Hf3CAs (No. 63)
functional: DFT-r2SCAN
remark: metallic, and in good metals electrons carry most of the heat
electronic heat conductivity λe at 300 K by the Wiedemann–Franz–Lorenz law: 23 W/mK
B/G ratio: 1.64
longitudinal elastic wave velocity (vl): 4.98 km/s
shear sound velocity: 2.89 km/s
average speed of sound: 3.20 km/s
characteristic Debye temperature Θ: 375 K
amorphous limit of the lattice thermal conductivity: 0.92 W/mK

CuAl (No. 63)
functional: DFT-r2SCAN
remark: metallic, and in good metals electrons carry most of the heat
electronic heat conductivity λe at 300 K by the Wiedemann–Franz–Lorenz law: 140 W/mK
B/G ratio: 2.99
longitudinal elastic wave velocity (vl): 5.72 km/s
shear sound velocity: 2.75 km/s
average speed of sound: 3.09 km/s
characteristic Debye temperature Θ: 389 K
amorphous limit of the lattice thermal conductivity: 1.1 W/mK

YRhInGa4 (No. 123)
functional: DFT-r2SCAN
remark: metallic, and in good metals electrons carry most of the heat
electronic heat conductivity λe at 300 K by the Wiedemann–Franz–Lorenz law: 49 W/mK
B/G ratio: 1.92
longitudinal elastic wave velocity (vl): 4.64 km/s
shear sound velocity: 2.57 km/s
average speed of sound: 2.87 km/s
characteristic Debye temperature Θ: 321 K
amorphous limit of the lattice thermal conductivity: 0.77 W/mK

Er4Rh7Sb6 (Im-3m)
functional: DFT-r2SCAN
remark: metallic, and in good metals electrons carry most of the heat
electronic heat conductivity λe at 300 K by the Wiedemann–Franz–Lorenz law: 9.0 W/mK
B/G ratio: 2.22
longitudinal elastic wave velocity (vl): 4.51 km/s
shear sound velocity: 2.39 km/s
average speed of sound: 2.67 km/s
characteristic Debye temperature Θ: 296 K
amorphous limit of the lattice thermal conductivity: 0.72 W/mK